Calculated properties

compound & symmetry & functional & result \\
\hline
Cu2Mn2AsPb & P4mm & SevenNet-l3i5 (machine-learned potential) & volume of the unit cell 96.59 Å³; number of formula units Z 1; volume per atom 16.10 Å³ \\
Zn3STe2 & C222 & MACE-MPA-0 (machine-learned potential) & volume of the unit cell (24 atoms) 633.1 Å³ \\